Simulation summary

monoclinic Sc3Rb3Te4Se2 [C2/m, No. 12] was studied in vdW-DF3-opt1 (remark: doubtful: it includes the strain energy of another functional's geometry), where its enthalpy of mixing ΔH_mix from the R-3m end members RbScTe2 and RbScSe2 equals 14.21 meV/atom.